Rb2Sb4S7 (P-1, no. 2) by r²SCAN+rVV10 -> distance to the next valence band 0.00 eV
PaGeO4Cl (C2/m, no. 12) by r²SCAN -> distance to the next valence band 0.08 eV
Y2WO4(TeO3)2 (C2/c, no. 15) by r²SCAN -> distance to the next valence band 0.03 eV
SrIn2F6 (C2/c, no. 15) by r²SCAN -> distance to the next valence band 0.44 eV
C20H16N2O8 (P-1) by r²SCAN+rVV10 -> distance to the next valence band 0.25 eV
C8H12N2O4S2Zn (P21, no. 4) by r²SCAN+rVV10 -> distance to the next valence band 0.00 eV
C26H36Br2N4O6 (P-1, no. 2) by r²SCAN+rVV10 -> distance to the next valence band 0.00 eV
NdY3S6 (P21/m, no. 11) by r²SCAN -> distance to the next valence band 0.35 eV
RbPb (I41/acd) by r²SCAN -> distance to the next valence band 0.21 eV
Na2TiTe3O12 (C2/m, no. 12) by r²SCAN -> distance to the next valence band 0.11 eV
kesterite Cu2ZnGeS4 (I-4) by r²SCAN -> distance to the next valence band 0.03 eV
Sr2MgAsP (Cmc21, no. 36) by r²SCAN+rVV10 -> distance to the next valence band 0.16 eV